According to r2SCAN+U, CuMn6(P3O10)(P2O7)2 (P21/m) has a volume of the conventional unit cell of 921.9 Å³ and a number of atoms in the cell of 76.
At the r²SCAN level, cubic MgO2 shows a conventional cell volume of 113.0 Å³ and a number of atoms in the cell of 12.
At the r²SCAN level, Zn3TeO6 (C2/c) shows a conventional cell volume of 1361 Å³ and a number of formula units Z of 12.
At the r²SCAN level, Mg3RuAu2 (P4/mmm) shows a unit cell volume (6 atoms) of 98.76 Å³.
At the r²SCAN level, Sr2PuHfN4 (P2/m) shows a unit cell volume of 122.8 Å³, a number of atoms in the cell of 8 and a volume per atom of 15.35 Å³.
According to GGA-PBEsol, ordered Hg0.25Mg0.75Se (P-43m) has a cell volume of 214.1 Å³ and a number of atoms in the cell of 8.
At the r²SCAN level, rock salt EuTe shows a unit cell volume of 280.6 Å³ and a number of atoms in the cell of 8.
According to r²SCAN, In2Ge3N4 (P21/m) has a cell volume V (Z = 2) of 289.6 Å³.
According to r²SCAN, Bi2SiO5 (P-1) has a unit-cell volume (Z = 2) of 232.3 Å³.
According to r²SCAN, VIrCoGe (P4mm) has a volume of the conventional unit cell of 52.38 Å³, a number of formula units Z of 1 and a volume per atom of 13.09 Å³.
According to GGA-PBEsol, Zr5TiN6 (P-6) has a unit cell volume (12 atoms) of 148.9 Å³ and a volume per atom of 12.41 Å³.
At the r²SCAN level, Sr2IrCoSi2 (P-4m2) shows a conventional cell volume of 143.5 Å³ and a number of atoms in the cell of 6.
According to r²SCAN, Ba3Ni2As2H4 (I4/mmm) has a cell volume V of 438.2 Å³, a number of formula units Z of 2 and a volume per atom of 19.92 Å³.
At the r2SCANh level, RbGaH3 (P21/c) shows a unit cell volume of 373.6 Å³, a number of formula units Z of 4 and a volume per atom of 18.68 Å³.
At the HSE level, BaPdO3 (P63mc) shows a cell volume (10 atoms) of 151.2 Å³ and a volume per atom of 15.12 Å³.
According to r²SCAN, NiCr2O4 (Fd-3m) has a unit-cell volume of 573.4 Å³ and a number of formula units Z of 8.
At the r²SCAN level, WNi9In2 (P4/mmm) shows a conventional cell volume of 146.9 Å³, a number of formula units Z of 1 and a volume per atom of 12.24 Å³.
At the SevenNet-0 (machine-learned potential) level, CoRh2S4 (Fd-3m) shows a cell volume V of 910.1 Å³ and a number of formula units Z of 8.
According to AM05, YNiIn2 (Cmcm) has a unit cell volume of 320.2 Å³ and a number of atoms in the cell of 16.
According to r2SCAN+SOC, Sc2In2S (R-3m) has a unit-cell volume (hexagonal axes) of 338.5 Å³ and a number of formula units Z of 3.
According to GGA-PBEsol, ZrTlAl2 (P4/mmm) has a volume of the conventional unit cell (4 atoms) of 76.04 Å³.
At the SevenNet-0 (machine-learned potential) level, TiAlSe3 (Pnma) shows a unit cell volume (Z = 4) of 408.4 Å³ and a volume per atom of 20.42 Å³.
At the EAM (force field) level, Ta3W5 (Im-3m) shows a volume of the conventional unit cell (Z = 2) of 264.2 Å³.
According to GGA-PBEsol, ordered Cd0.25Hg0.25Zn0.5S (Cm) has a unit cell volume (16 atoms) of 353.0 Å³ and a volume per atom of 22.06 Å³.